First-principles data

When SiO2 (crII) is measured, the formation enthalpy is -910.7 kJ/mol (298.15 K, crystalline, low-temperature phase). Within LDA, β-cristobalite SiO2 (space group I-42d) is found to have a formation energy of -3.14 eV/atom.

Within r2SCAN+rVV10, from the optical spectrum, BaMg2SnGe (space group P4/nmm) (wavelength: 633, thickness: 10) is found to have a plasma energy of the free electrons of 4.16 eV.

Within PET-OMAD-S (machine-learned potential), Al₃Ag (space group #221) is found to have a shear modulus (Hill average) of 33.16 GPa, a Young's modulus (Hill average) of 88.70 GPa, a highest zone-centre vibration of the computed cell of 274.0 cm⁻¹, an energy of mixing from Al and Ag in the Fm-3m structure of 27.16 meV/atom, a Poisson's ratio (Hill average) of 0.337 and a longitudinal speed of sound in a polycrystal of 5.308 km/s.

Within LDA, CaNi₂Si₂ (space group #139) is found to have a density of states within about 0.2 eV of the Fermi level of 0.562 states/eV per atom.

LiSr₅Si₂Bi (space group #44) was studied in r2SCAN, where its volume equals 37.4 Å³/atom.

Cs₂NiPdF₆ (space group #139) was studied in r2SCAN+U, where its net magnetic moment equals 0.00 μB/atom.

Within PBEsol, ScInAlN₃ (space group #156) (+3% uniaxial strain along [0001]) is found to have a lowest optical phonon at the zone centre (negative if imaginary) of 117.7 cm⁻¹.

Antimony at the sulfur position (Sb_S) in sulvanite-type copper tantalum sulfide (1 in 16) was studied in PBE, where its lattice constant a equals 5.593 Å, its mean distance from the doped site to its 4 nearest neighbours equals 2.647 Å and its change in volume per atom equals 1.419 %.

Within PBEsol, NbMo₂ (space group #139) (remark: without LO-TO splitting) is found to have a highest zone-center phonon frequency of 261 cm-1.

HfCo₂ (space group #194) was studied in r2SCAN, where its density equals 12.03 g/cm³, its cohesive energy equals 5.52 eV/atom and its states at Fermi level equals 0.87 per eV per atom.

Within SevenNet-0+D3(BJ) (machine-learned potential), a two-dimensional (2D) nanosheet of ordered Hf₀.₇₅Ti₀.₂₅S₂ (space group #10) (2 layers) is found to have a cleavage energy of 0.45 J/m2.

Within phonons alone in r2SCAN, at 300 K, Lu₃ScSb₂ (space group #115) is found to have a mean free path of electrons at 300 K in r2SCAN of 4.8 nm.